DFT results

r²SCAN+D3(BJ) predicts that monoclinic C₄HClN₂S₂ (P2₁/c) (under an applied pressure of 1 GPa) has a longest C bond length in the first coordination shell of 1.444 Å and a relative change in volume ΔV/V_0 of -7.591 %.